{"formula": "VO2 (vanadium(IV) oxide)", "sg": "No. 60", "xc": "TASK", "magnetic moment [μB/formula unit]": 1.00}
{"formula": "Cu2VO5", "sg": "No. 63", "xc": "r2SCAN", "magnetic moment [μB/formula unit]": 0.00}
{"formula": "FeNi4", "sg": "Immm", "xc": "PBEsol", "magnetic moment [μB/formula unit]": 5.11}
{"formula": "CrRh2Te4", "sg": "No. 12", "xc": "WC", "remark": "other calculations of this phase find no net moment", "magnetic moment [μB/formula unit]": 3.12}
{"formula": "CrMnNi4", "sg": "No. 38", "xc": "PBEsol", "remark": "doubtful; another spin order may be lower", "magnetic moment [μB/formula unit]": 1.61}
{"formula": "Zn15Ti16GeO48", "sg": "No. 146", "xc": "r2SCAN", "magnetic moment [μB/formula unit]": 0.00}
{"formula": "FeAl2B2", "sg": "No. 127", "xc": "PBEsol+SOC", "magnetic moment [μB/formula unit]": 0.15}
{"formula": "Rb2MgBr2Cl2", "sg": "No. 139", "xc": "r²SCAN+rVV10", "magnetic moment [μB/formula unit]": 0.00}
{"formula": "Mg3CdS4", "sg": "No. 166", "xc": "HSEsol", "magnetic moment [μB/formula unit]": 0.00}
{"formula": "KNiO2", "sg": "No. 33", "xc": "r²SCAN+U", "magnetic moment [μB/formula unit]": 0.00}
{"formula": "Co3P", "sg": "I-4", "xc": "r2SCAN", "magnetic moment [μB/formula unit]": 3.75}
{"formula": "MnTiF6 (manganese fluorotitanate)", "sg": "No. 225", "xc": "HSE06", "remark": "other calculations of this phase find no net moment", "magnetic moment [μB/formula unit]": 5.00}
{"formula": "CeCu2Sn2", "sg": "No. 139", "xc": "PBEsol+SOC", "remark": "another spin order may be lower", "magnetic moment [μB/formula unit]": 0.65}
{"formula": "TiCu6Zn6", "sg": "Immm", "xc": "r2SCAN", "magnetic moment [μB/formula unit]": 0.00}
{"formula": "Cu3ScO6", "sg": "P-3m1", "xc": "r2SCAN", "magnetic moment [μB/formula unit]": 0.00}
{"formula": "Hg2Sb3I", "sg": "No. 15", "xc": "r²SCAN+rVV10", "magnetic moment [μB/formula unit]": 0.00}